Computed values

* Sr$_2$Ca$_2$Mg (space group I4/mmm): r2SCAN meta-GGA wavelength (dip in reflectance) 460 nm, reflectance (dip in reflectance) 46 %
* Ga$_3$AlNSb$_3$ (space group Cm): r2SCAN meta-GGA lowest optical phonon at the zone centre (negative if imaginary) -135.0 cm⁻¹
* Na$_3$Fe(NH$_3$)(CN)$_5$·7H$_2$O (space group P$\bar{1}$): r²SCAN+rVV10 electron density of states mass 7.9 m_e, effective density of conduction states at 300 K 5.6e+20 per cm³, distance to the next conduction band 0.12 eV, hole density of states mass 19 m_e, effective density of valence states at 300 K 2.1e+21 per cm³, distance to the next valence band 0.00 eV
* apatite-type Sr$_5$(PO$_4$)$_3$F, neutral fluorine vacancy, F-rich: r2SCAN meta-GGA unrelaxed formation energy 6.77 eV, change of net moment 1 μB